## Li2O3Ti in C2/c, No. 15, neutral Li-on-Ti antisite (LiTi), simulation box of 36 atoms
GGA-PBEsol results
calculated widest DOS gap near the Fermi level EF: 2.488 eV
calculated ε(lowest unoccupied) − ε(highest occupied): 0.000 eV

## Zr10Ga3Sb3 in P-62m, 121Sb Mössbauer spectrum
r2SCAN meta-GGA results
isomer shift at Sb nuclei (InSb standard): 2.16 mm/s
Sb Mössbauer quadrupole coupling constant e²qQ: -4.39 mm/s
Sb-site Vzz: 10.0 ×10²¹ V/m²
Sb-site field-gradient asymmetry parameter: 0.87

## Al6C3N2 in R-3m, No. 166, uniaxial [1-100] strain of +1%
GGA-PBEsol results
calculated energy gap: 0.0 eV

## P21/c La2SiO5(10-1) covered by Pnma Ca2Si(001)
r2SCAN+rVV10 results
work of separation W_sep: 1.10 J/m²
shortest distance across the interface: 2.27 Å
interface dipole: 0.12 eV

## Sc2PBi in P63/mmc, +1.5% biaxial strain in the (11-20) plane, other dimensions held
GGA-PBEsol results
remark: without LO-TO splitting
highest Γ-point phonon frequency: 327 cm⁻¹

## C5H16N2O11S2U in P-1
r2SCAN+rVV10 shifted to the HSE06 gap results
lowest photon energy with direct absorption coefficient α_dir ≥ 1 μm⁻¹: 4.16 eV
calculated absorption onset relative to the band gap: 0.02 eV
lowest photon energy with direct absorption coefficient α_dir ≥ 10 μm⁻¹: 4.36 eV
absorption coefficient at 589 nm from direct transitions: 0.00 per μm
ideal solar cell efficiency η (thickness L = 0.5 μm, direct absorption): 0.0 %

## AgAuBr4 in C2/c, No. 15
r2SCAN+rVV10 shifted to the HSE06 gap results
calculated absorption onset relative to the band gap: 0.42 eV
lowest photon energy with direct absorption coefficient α_dir ≥ 10 μm⁻¹: 1.96 eV
absorption coefficient at 589 nm from direct transitions: 15 per μm
ideal solar cell efficiency η (thickness L = 0.5 μm, direct absorption): 21.5 %

## Cd3O24P6V4 in P-1, No. 2
r2SCAN+U results
energy above the convex hull: 0.0 meV atom⁻¹
crystallographic density Dx: 4.08 g/cm³

## Sb2F7 in P21/m
r2SCAN+rVV10 results
mean Sb on-site force constant: 422 N/m
mean F on-site force constant: 131 N/m

## AsK in P212121, No. 19
r2SCAN+rVV10 results
mh* along a: 0.45 m_e
hole effective mass along [001]: 2.5 m_e
hole effective mass along the b axis: 3.9 m_e

## Al3Ca3Co2CuSr3 in Cm, No. 8
GGA-PBEsol results
volume: 29 Å3/atom

## Co2NiSn2 in Pmma, No. 51
WC results
calculated energy gap: 0.0 eV

## cubic spinel CdIn2O4, (111) plane strained biaxially by +2.4%
GGA-PBEsol results
softest optical mode frequency at q = 0 (negative if unstable): 81.12 cm⁻¹

## Co3(P2O7)2 in P21/c
r2SCAN+U results
B/G: 1.32
longitudinal sound velocity vL: 6.16 km s⁻¹
transverse acoustic velocity: 3.78 km s⁻¹
average elastic wave velocity vm: 4.17 km s⁻¹
Debye temperature: 548 K
κph,min: 1.5 W/(m·K)

## I6NaRb2Sc in Fm-3m, No. 225
HSE06 hybrid DFT results
calculated energy gap: 3.4 eV

## AlCOSc in P63mc, No. 186, C-on-O antisite (CO)
r2SCAN with HSE06 band edges results
remark: further charges may be stable
number of unpaired electrons in the 0 charge state: 2
number of unpaired electrons in the -1 charge state: 1
number of unpaired electrons in the -2 charge state: 0.00